Calculated properties

## CsPuGeSe3 (#11)
r2SCAN+rVV10 results
Vzz(Cs): -6.73 ×10²¹ V/m²
EFG asymmetry (Cs): 0.70
Cs quadrupolar coupling constant CQ (absolute value): 0.558 MHz
highest Cs NQR frequency: 0.113 MHz
Vzz(Ge): -8.55 ×10²¹ V/m²
EFG asymmetry (Ge): 0.30